Calculations on AlFe₂Ni (space group P4/mmm, tetragonal) with DFT-r2SCAN yield an electric field gradient Vzz at Fe of 4.66 ×10²¹ V/m², a Fe quadrupolar asymmetry parameter ηQ of 0.53, an electric field gradient Vzz at Ni of -1.99 ×10²¹ V/m², a Ni quadrupolar asymmetry parameter ηQ of 0.00, a size of the Ni NMR quadrupolar coupling CQ of 7.81 MHz and a highest zero-field quadrupole resonance frequency of the Ni nuclei of 3.90 MHz.